Simulation summary

With r2SCAN+rVV10, we obtain for Sb<sub>0.34</sub>Te<sub>0.31</sub>Ge<sub>0.24</sub>As<sub>0.11</sub> glass (remark: a learned potential made the glass) a density of 5.725 g/cm³, a Young's modulus of 31.224 GPa, a mean coordination of 3.060, a mean bond length of 2.736 Å and a formation energy of 0.085 eV/atom. Calculations on LiMg<sub>2</sub>AlTe<sub>4</sub> [I-4] with r2SCAN meta-GGA yield a density of 3.87 g/cm³, an energy above competing phases of 10 meV/atom and a cohesive energy of 3.16 eV/atom.